Rb3(B12H12)Cl in R-3m | r2SCAN shifted to the HSE06 gap | n⊥c (λ = 589 nm): 1.77 | RI at 589 nm (along c): 1.76
AlInN2 in Pmc2_1 | PET-OMAD-S (machine-learned potential) | elastic-constant Debye temperature TD: 525.6 K
K2CuMnSe4 in Fddd | r2SCAN+rVV10 | average volume of potassium atoms by Bader partitioning: 21.3 Å3 | average volume of copper atoms by Bader partitioning: 14.4 Å3 | average volume of manganese atoms by Bader partitioning: 11.7 Å3 | average volume of selenium atoms by Bader partitioning: 35.0 Å3
HgAlTeI in P3m1 | r2SCAN+rVV10 | n-type DOS effective mass: 1.1 m₀ | conduction-band effective DOS at 300 K: 3e+19 per cm³ | energy separation between the two lowest conduction bands: 0.18 eV | hole effective mass mp*: 1.9 m₀ | hole DOS mass mdh: 4.4 m₀ | valence band effective density of states Nv at 300 K: 2.3e+20 per cm³
CoPtZnO4 in Imma | PBEsol | calculated energy band gap: 0.0 eV
Rb2GeSe3 in C2/m | r2SCAN+SOC | electrical conductivity per relaxation time σ/τ of the undoped material in its most conductive direction at 900 K: 0.00016 ×10¹⁸ per Ω m s | second-largest principal value of intrinsic σ/τ at 900 K: 7.6e-05 ×10¹⁸ per Ω m s | undoped electrical conductivity over relaxation time along the third principal axis at 900 K: 2.7e-05 ×10¹⁸ per Ω m s
Sr6CaHf(BO3)6 in R-3, Al substitutional on Hf | HSE06 (remark: further charges may be stable) | (-1/0) CTL above the VBM: 0.76 eV | (-1/0) CTL below the CBM: 5.71 eV
CaSn2Te3(10-10) surface in P-3m1, t_film = 7.7 Å | MACE-MPA-0 (machine-learned potential) | surface energy σ: 0.3 J/m²
Y6Ir5Au in Immm | r2SCAN | λ_dip (reflectance): 420 nm | dip reflectivity R_dip: 34 %
S2O5F2 in P-42_1c | r2SCAN+rVV10 | energy spacing of the two uppermost valence bands: 0.00 eV
Fe2In3 in P-3m1 | PBEsol | D(E) averaged from about 0.2 eV below to about 0.2 eV above EF: 0.514 states/eV per atom | spin polarization P close to the Fermi level: -46.01 % | maximum local spin moment: 2.264 μ_B
MgCr3(SO4)3(SeO4)3 in P1 | r2SCAN+U | distance between the nearest sulfur and oxygen atoms: 1.45 Å | distance between the nearest selenium and oxygen atoms: 1.61 Å | distance between the nearest chromium and oxygen atoms: 1.91 Å | distance between the nearest magnesium and oxygen atoms: 2.02 Å
Ta6O in C2/m, under biaxial strain of -1.2% in the (001) plane | SevenNet-0 (machine-learned potential) (remark: without LO-TO splitting) | maximum zone-center phonon frequency (no LO-TO splitting): 334 cm⁻¹
Co2Ni3 in I4/mmm | r2SCAN | K0: 222 GPa
Na2PtCl2F4 in C2/m | r2SCAN | distance between the nearest platinum and fluorine atoms: 1.95 Å | distance between the nearest platinum and chlorine atoms: 2.31 Å | distance between the nearest sodium and fluorine atoms: 2.32 Å
Cd2As3I in C2/c | r2SCAN+rVV10 shifted to the HSE06 gap | refractive index along the b axis at 589 nm: 3.67 | index of refraction for 589 nm light polarized perpendicular to the bc-plane: 3.80 | RI at 589 nm (along c): 4.15
In2SbS in P4/mmm | HISS | volume per atom: 25 A^3/atom
rock-salt burnt lime in Fm-3m, interstitial Ca, growth conditions giving the lowest defect formation energy | r2SCAN with HSE06 band edges (remark: further charges may be stable) | energy of formation for net charge +1 with the electron chemical potential at the VBM: 4.05 eV | energy of formation for net charge 0 with the electron chemical potential at the VBM: 9.32 eV
Gd11Y5O24 in C2 | HSE06 | ε_inf: 3.68 | refractive index: 1.92 | optical anisotropy Δn: 0.001 | reflectivity below the band gap: 0.099 | electronic contribution to the polarizability: 69.8 Å³ per formula unit
cubic ZnS(100) on top of SiO2(100) (I-42d), coincidence cell 3 | r2SCAN+rVV10 with HSE06 band edges | valence band offset ΔEv (positive if lower in SiO2): 2.42 eV | conduction band offset ΔEc (positive if lower in SiO2): -2.00 eV; vs observed: the interface of SiO2 with ZnS: valence band offset 2.8 eV (ZnS's edge is the higher, (111) face)
SrHfO3 in Cmcm, +3% biaxial strain in the (010) plane, other dimensions held | r2SCAN | softest optical mode frequency at q = 0 (negative if unstable): -78.86 cm⁻¹ | average high-frequency dielectric constant: 4.068 | n_avg (long-wavelength limit, mean over directions): 2.017
BeMg3S4 in Cm | PBEsol | transverse sound velocity vt of the polycrystalline aggregate: 3.278 km/s | elastic-constant Debye temperature TD: 402.1 K
cadmium diarsenide in I4_122 | PBEsol | K0: 45 GPa
BaYNiS3 in Cmcm | r2SCAN | elastic modulus c11: 121 GPa | elastic modulus c12: 38.4 GPa | elastic modulus c13: 25.8 GPa | elastic modulus c22: 80.0 GPa | elastic modulus c23: 39.8 GPa | elastic modulus c33: 118 GPa